Formula & Space group & Theory & Result \\
\hline
Sc3IBr7 & Cm & r2SCAN+rVV10 & nearest neighbours (Sc–Br) 2.65 Å; nearest neighbours (Sc–I) 2.91 Å \\
Sm$_{3}$Rh & Pnma, #62 & r2SCAN & nearest neighbours (Sm–Rh) 2.79 Å \\
BaGdAgFeO5 & P4mm & r2SCAN+U & nearest neighbours (Fe–O) 1.83 Å; nearest neighbours (Ag–O) 2.02 Å; nearest neighbours (Gd–O) 2.43 Å; nearest neighbours (Ba–O) 2.87 Å \\
TiFeAl$_{2}$ & F-43m, #216 & r2SCAN & nearest neighbours (Fe–Al) 2.61 Å; nearest neighbours (Ti–Al) 2.61 Å; nearest neighbours (Ti–Fe) 2.61 Å \\
AgAu$_{2}$Cd$_{4}$ & R-3m, #166 & r2SCAN & nearest neighbours (Au–Cd) 2.77 Å; nearest neighbours (Ag–Cd) 2.90 Å \\
TbRuSi & Pnma, #62 & r2SCAN & nearest neighbours (Ru–Si) 2.43 Å; nearest neighbours (Tb–Ru) 2.92 Å \\
Ba2CaPd4Sn3 & P-4m2 & r2SCAN & nearest neighbours (Pd–Sn) 2.70 Å; nearest neighbours (Ca–Pd) 2.86 Å; nearest neighbours (Ba–Pd) 3.55 Å \\
BaSr$_{5}$Ca$_{2}$ & Pbam, #55 & r2SCAN & nearest neighbours (Sr–Ca) 4.19 Å; nearest neighbours (Sr–Sr) 4.21 Å; nearest neighbours (Ba–Sr) 4.26 Å \\